First-principles data

| formula | space group | method | result |
|---|---|---|---|
| ZrTaMn2Ir2Al2 | #115 | r2SCAN meta-GGA | largest on-site spin moment (sphere-integrated) 3.55 μB; avg. spin splitting (VBM − 1 eV to VBM) 0.090 eV; average spin splitting within 1 eV above the conduction band minimum 0.094 eV; largest transport spin polarization 6 %; energy by which the best altermagnetic configuration is favored over the best non-altermagnetic one 1.2 meV per magnetic atom |
| CoRuO4 | #30 | r2SCAN+U | largest on-site spin moment (sphere-integrated) 2.39 μB; avg. spin splitting (VBM − 1 eV to VBM) 0.070 eV; average spin splitting within 1 eV above the conduction band minimum 0.047 eV; largest transport spin polarization 18 %; energy by which the best altermagnetic configuration is favored over the best non-altermagnetic one 11 meV per magnetic atom |
| Ba3CrZr2O9 | C2/m | r2SCAN+U | largest on-site spin moment (sphere-integrated) 1.71 μB |
| MnInCrO4 | #74 | r2SCAN+U | largest on-site spin moment (sphere-integrated) 4.06 μB; energy by which the best altermagnetic configuration is favored over the best non-altermagnetic one -2.9 meV per magnetic atom |